Simulation summary

Formula & Space group & Functional & Remark & Result \\
\hline
Ta$_{5}$W$_{4}$Ni & P4/mmm, #123 & PBEsol & - & unit cell volume 160.7 Å³; number of formula units Z 1 \\
NiCoTe$_{3}$ & R-3m, #166 & r2SCAN+rVV10 & - & unit cell volume (hexagonal axes) 656.4 Å³; number of formula units Z 6 \\
Zn3PdGa3Sn2 & P-62m & PET-MAD-S 1.6 (machine-learned potential) & doubtful: it relaxed to a cell whose proportions differ from the given one's by over 8% & unit cell volume 171.4 Å³; number of atoms in the cell 9 \\
C$_{16}$H$_{14}$CaN$_{2}$O$_{4}$ & C2/c, #15 & r2SCAN+rVV10 & - & unit cell volume 1410 Å³; number of atoms in the cell 148 \\